Calculated properties

Nd2ONCl in P3m1 by r2SCAN (remark: 4f levels left out) => E above hull 0.0 meV atom⁻¹, volumetric mass density 5.92 g/cm3
AgH2PO4 in Fdd2 by PBEsol (remark: doubtful) => hole effective mass (harmonic mean over directions) 3.559 m_0